First-principles data

Q: What does r²SCAN give for Zr8Sn (I4/mmm)?
A: The unit cell volume (Z = 2) is 412.4 Å³.

Task: estimate the HSE06 result for Pd3CaB (P4mm).
Answer: cell volume 78.11 Å³ and number of formula units Z 1

Task: estimate the HSE06 result for ZnNiIrNb (I-4m2).
Answer: volume of the unit cell (8 atoms) 111.0 Å³ and volume per atom 13.87 Å³

Task: estimate the r²SCAN result for Zn2GeS2 (Imm2).
Answer: unit-cell volume 1217 Å³, number of atoms in the cell 60 and volume per atom 20.28 Å³

Task: estimate the r²SCAN result for TlSi2O4 (R-3m).
Answer: cell volume (hexagonal axes, 42 atoms) 821.5 Å³

Task: estimate the r²SCAN result for PbPdLa (P-6m2).
Answer: unit cell volume (3 atoms) 78.07 Å³

Q: What does r²SCAN give for Sc5SbSe4 (R-3m)?
A: The unit cell volume (hexagonal axes, Z = 3) is 639.3 Å³ and the volume per atom is 21.31 Å³.

Q: What does r2SCAN+rVV10 give for AlCu4P2 (Cm)?
A: The volume of the unit cell (14 atoms) is 209.6 Å³ and the volume per atom is 14.97 Å³.

Task: estimate the PET-OMat-S (machine-learned potential) result for V5Fe2Ru (Cmmm).
Answer: cell volume V (16 atoms) 202.1 Å³

Task: estimate the PBE+D3(BJ) result for WNbS2Se2 (Pm).
Answer: unit cell volume 230.9 Å³ and number of atoms in the cell 12

Task: estimate the r2SCAN+rVV10 result for CaSr2BaCl8 (Pmmm).
Answer: unit cell volume 338.5 Å³ and number of formula units Z 1

Task: estimate the HSE06+D3 result for CrP2N5 (P21/c).
Answer: unit cell volume 359.0 Å³ and number of formula units Z 4

Q: What does PBEsol give for CoNiZr4 (I422)?
A: The unit cell volume is 211.3 Å³, the number of formula units Z is 2 and the volume per atom is 17.61 Å³.

Q: What does SevenNet-l3i5 (machine-learned potential) give for CaCdSe2 (R-3m)?
A: The unit cell volume (hexagonal axes, 12 atoms) is 301.2 Å³ and the volume per atom is 25.10 Å³.

Q: What does PET-OMat-S (machine-learned potential) give for Ti6N (P-31m)?
A: The unit-cell volume (Z = 1) is 108.3 Å³.

Q: What does PBE+D3(BJ) give for TiHfTe4 (P-3m1)?
A: The volume of the conventional unit cell is 161.1 Å³ and the number of formula units Z is 1.

Task: estimate the PET-OMat-S+D3(BJ) (machine-learned potential) result for Mg4Se2I3Br (Cm).
Answer: unit cell volume 535.1 Å³ and number of formula units Z 2

Task: estimate the r²SCAN result for TlGa2AlAs4 (I-4).
Answer: cell volume 391.5 Å³ and number of formula units Z 2

Task: estimate the r²SCAN result for CoOsSbO6 (P42nm).
Answer: unit-cell volume 195.8 Å³, number of atoms in the cell 18 and volume per atom 10.88 Å³

Task: estimate the r²SCAN result for In3AsN2 (Cmc21).
Answer: unit-cell volume (24 atoms) 455.0 Å³

Q: What does r²SCAN give for MoSiB (Cmcm)?
A: The unit cell volume is 131.4 Å³ and the number of atoms in the cell is 12.

Task: estimate the r2SCAN+rVV10 result for Ti3PtP2 (Pmma).
Answer: cell volume V 1130 Å³ and number of formula units Z 12

Task: estimate the MACE-MPA-0 (machine-learned potential) result for Cd2YbSb2 (P-3m1).
Answer: cell volume V 145.0 Å³ and number of formula units Z 1

Task: estimate the r²SCAN result for NiNb3Si2 (Pmc21).
Answer: unit cell volume (12 atoms) 181.3 Å³

Task: estimate the r²SCAN result for Sr3MgHfSi3O12 (Ia-3).
Answer: cell volume (Z = 8) 1966 Å³ and volume per atom 12.29 Å³

Q: What does MS0 give for Ga3PAsSb (Imm2)?
A: The unit cell volume (Z = 2) is 287.0 Å³.

Q: What does PET-MAD-S 1.6 (machine-learned potential) give for TlNaF4 (R-3m)?
A: The unit cell volume (hexagonal axes) is 241.8 Å³, the number of atoms in the cell is 18 and the volume per atom is 13.43 Å³.

Q: What does r2SCAN+rVV10 give for BiCaNa (Pnma)?
A: The cell volume V (Z = 4) is 361.8 Å³ and the volume per atom is 30.15 Å³.

Task: estimate the r2SCAN+U result for Mn9O8F2 (Amm2).
Answer: volume of the unit cell 500.1 Å³ and number of atoms in the cell 38

Task: estimate the PET-OMat-S (machine-learned potential) result for HfFeMnSi2 (I-4m2).
Answer: unit-cell volume (10 atoms) 139.7 Å³

Q: What does optB86b-vdW give for HgTlF (P4mm)?
A: The volume of the conventional unit cell (3 atoms) is 78.33 Å³ and the volume per atom is 26.11 Å³.

Q: What does PBEsol give for W4NbGe3Si7 (Cm)?
A: The cell volume (30 atoms) is 420.4 Å³ and the volume per atom is 14.01 Å³.